Computed values

| crystal | symmetry | case | functional | remark | calculated band gap [eV] |
|---|---|---|---|---|---|
| RbCrS2 | No. 160 | -2% biaxial strain parallel to (10-10) | PBEsol0 | doubtful: the step to a band edge, which was taken from another method's bands, may not hold here | 3.04 |